r²SCAN with HSE06 band edges run on tetragonal Ta2RuPtSn2 (I-42d), vacancy on the Pt sublattice, under the most favorable growth conditions for the defect (remark: further charges may be stable) finished: formation energy in the +2 charge state with the Fermi level at the valence band maximum = 3.12 eV, formation energy in the 0 charge state with the Fermi level at the valence band maximum = 2.74 eV, formation energy in the -3 charge state with the Fermi level at the valence band maximum = 7.21 eV, formation energy in the -4 charge state with the Fermi level at the valence band maximum = 8.95 eV
r²SCAN with HSE06 band edges run on GaAl7N8 (Cm), Al vacancy, site 4b at 0.33 0.25 0.17, in the growth that favours it most (remark: further charges may be stable) finished: formation energy in the -2 charge state with the Fermi level at the valence band maximum = 11.86 eV, formation energy in the -3 charge state with the Fermi level at the valence band maximum = 15.07 eV
r²SCAN+rVV10 with HSE06 band edges run on monoclinic ordered SiSe0.5S1.5 (Cm), F dopant on a Se site, under the most favorable growth conditions for the defect finished: formation energy in the +1 charge state with the Fermi level at the valence band maximum = 0.48 eV, formation energy in the 0 charge state with the Fermi level at the valence band maximum = 1.77 eV, formation energy in the -1 charge state with the Fermi level at the valence band maximum = 4.18 eV
r²SCAN with HSE06 band edges run on barium tetragermanate-type BaSi4O9 (P321), vacancy on the Ba sublattice, under the most favorable growth conditions for the defect (remark: further charges may be stable) finished: formation energy in the +2 charge state with the Fermi level at the valence band maximum = 4.58 eV, formation energy in the 0 charge state with the Fermi level at the valence band maximum = 5.41 eV, formation energy in the -1 charge state with the Fermi level at the valence band maximum = 5.79 eV, formation energy in the -2 charge state with the Fermi level at the valence band maximum = 7.81 eV
r²SCAN with HSE06 band edges run on tetragonal TiSnO4 (I4_1md), Cr dopant on a Sn site, under the most favorable growth conditions for the defect finished: formation energy in the +2 charge state with the Fermi level at the valence band maximum = -1.74 eV, formation energy in the +1 charge state with the Fermi level at the valence band maximum = -0.84 eV, formation energy in the 0 charge state with the Fermi level at the valence band maximum = 0.32 eV, formation energy in the -1 charge state with the Fermi level at the valence band maximum = 1.98 eV
r²SCAN with HSE06 band edges run on monoclinic IrSbAs (P2_1/c), H interstitial, under the most favorable growth conditions for the defect finished: formation energy in the +1 charge state with the Fermi level at the valence band maximum = 1.00 eV, formation energy in the -1 charge state with the Fermi level at the valence band maximum = 3.23 eV
r²SCAN with HSE06 band edges run on hexagonal Bi3(TeO6)(BO3) (P6_3), Pb dopant on a Bi site, under the most favorable growth conditions for the defect (remark: further charges may be stable) finished: formation energy in the -1 charge state with the Fermi level at the valence band maximum = 2.18 eV
r²SCAN with HSE06 band edges run on cubic TiFeRuSi (F-43m), P dopant on a Si site, under the most favorable growth conditions for the defect finished: formation energy in the +1 charge state with the Fermi level at the valence band maximum = 1.20 eV, formation energy in the 0 charge state with the Fermi level at the valence band maximum = 2.57 eV
r²SCAN+rVV10 with HSE06 band edges run on zinc blende indium(III) phosphide, Al interstitial, under the most favorable growth conditions for the defect finished: formation energy in the +3 charge state with the Fermi level at the valence band maximum = 0.51 eV, formation energy in the +2 charge state with the Fermi level at the valence band maximum = 1.22 eV, formation energy in the +1 charge state with the Fermi level at the valence band maximum = 2.32 eV, formation energy in the 0 charge state with the Fermi level at the valence band maximum = 3.73 eV
r²SCAN with HSE06 band edges run on triclinic sodium metaphosphate (P-1), native O interstitial, under the most favorable growth conditions for the defect finished: formation energy in the +2 charge state with the Fermi level at the valence band maximum = 2.49 eV, formation energy in the +1 charge state with the Fermi level at the valence band maximum = 1.94 eV, formation energy in the 0 charge state with the Fermi level at the valence band maximum = 3.33 eV, formation energy in the -1 charge state with the Fermi level at the valence band maximum = 6.22 eV, formation energy in the -2 charge state with the Fermi level at the valence band maximum = 9.52 eV
r²SCAN with HSE06 band edges run on orthorhombic magnesium sulphate (Pnma), native Mg interstitial, under the most favorable growth conditions for the defect (remark: further charges may be stable) finished: formation energy in the +2 charge state with the Fermi level at the valence band maximum = -5.18 eV, formation energy in the +1 charge state with the Fermi level at the valence band maximum = -0.33 eV, formation energy in the 0 charge state with the Fermi level at the valence band maximum = 3.73 eV
r²SCAN with HSE06 band edges run on tetragonal strontium trisulfide (P-42_1m), Br dopant on a S site, 4e site, x = 0.18, y = 0.68, z = 0.47, in the growth limit that most favours the defect finished: formation energy in the +1 charge state with the Fermi level at the valence band maximum = 0.52 eV, formation energy in the 0 charge state with the Fermi level at the valence band maximum = 1.29 eV, formation energy in the -1 charge state with the Fermi level at the valence band maximum = 2.69 eV
r²SCAN with HSE06 band edges run on chalcopyrite-type ZGP, Al dopant on a Zn site, under the most favorable growth conditions for the defect (remark: further charges may be stable) finished: formation energy in the +1 charge state with the Fermi level at the valence band maximum = -0.65 eV, formation energy in the 0 charge state with the Fermi level at the valence band maximum = 1.21 eV
r²SCAN with HSE06 band edges run on ScAlN2 (Pmc21), interstitial N, in the growth that favours it most finished: formation energy in the +3 charge state with the Fermi level at the valence band maximum = 1.37 eV, formation energy in the +2 charge state with the Fermi level at the valence band maximum = 1.11 eV, formation energy in the +1 charge state with the Fermi level at the valence band maximum = 1.76 eV, formation energy in the 0 charge state with the Fermi level at the valence band maximum = 2.84 eV, formation energy in the -1 charge state with the Fermi level at the valence band maximum = 4.63 eV, formation energy in the -2 charge state with the Fermi level at the valence band maximum = 9.02 eV
r²SCAN with HSE06 band edges run on orthorhombic Ca3SiO (Pnma), native Ca interstitial, under the most favorable growth conditions for the defect (remark: further charges may be stable) finished: formation energy in the +2 charge state with the Fermi level at the valence band maximum = 3.79 eV, formation energy in the +1 charge state with the Fermi level at the valence band maximum = 4.39 eV, formation energy in the 0 charge state with the Fermi level at the valence band maximum = 5.00 eV
r²SCAN with HSE06 band edges run on barytocalcite barium calcium carbonate, native Ca interstitial, under the most favorable growth conditions for the defect (remark: further charges may be stable) finished: formation energy in the +1 charge state with the Fermi level at the valence band maximum = 2.02 eV, formation energy in the 0 charge state with the Fermi level at the valence band maximum = 6.11 eV